Cs2WO4 in Pnma, temperature: 600; PET-OMAD, anharmonic (SCPH), on a structure that the potential relaxed and DFT didn't; MLP-based SCPH phonon entropy Sph at 600 K 354.9 J/(mol K); SCPH stabilisation temperature with a machine-learned force field 0.0 K; degree of anharmonicity σ at 600 K from SCPH with a machine-learning interatomic potential, neglecting zero-point vibrations 0.42